crystal	symmetry	method	nearest neighbours (Cu–Si) [Å]	nearest neighbours (Ca–Cu) [Å]	nearest neighbours (La–Cu) [Å]
CaLa2Cu4Si4	Immm	r²SCAN	2.35	3.12	3.13